Simulation summary

We ran r2SCAN meta-GGA on NbVCu2Si4 (niobium vanadium copper silicide) in #99 and found that its energy above the convex hull is 22 meV atom⁻¹, its cohesive energy (E_coh) is 5.08 eV/atom, its electronic DOS g(EF) is 0.16 per eV per atom, its bare linear specific-heat coefficient γb is 3.04 mJ/(mol K²) and its calculated density is 6.01 g cm⁻³. We ran r2SCAN meta-GGA on La2Ni3Ga2 in Cmcm and found that its energy above the convex hull is 88 meV atom⁻¹, its cohesive energy (E_coh) is 4.40 eV/atom, its electronic DOS g(EF) is 0.64 per eV per atom, its bare linear specific-heat coefficient γb is 10.57 mJ/(mol K²) and its calculated density is 7.58 g cm⁻³. When intermetallic Ca2Ir5Ga4 in #69 is calculated with r2SCAN meta-GGA, the energy above the convex hull is 75 meV atom⁻¹, the cohesive energy (E_coh) is 5.19 eV/atom, the electronic DOS g(EF) is 0.65 per eV per atom, the bare linear specific-heat coefficient γb is 16.8 mJ/(mol K²), the calculated density is 10.9 g cm⁻³ and the formation energy per atom including spin-orbit coupling is -0.531 eV/atom. When intermetallic Cs5Au2 in #15 is calculated with r2SCAN meta-GGA, the energy above the convex hull is 29 meV atom⁻¹, the cohesive energy (E_coh) is 1.65 eV/atom, the electronic DOS g(EF) is 0.61 per eV per atom, the bare linear specific-heat coefficient γb is 10.15 mJ/(mol K²), the calculated density is 4.20 g cm⁻³ and the formation energy per atom including spin-orbit coupling is -0.161 eV/atom.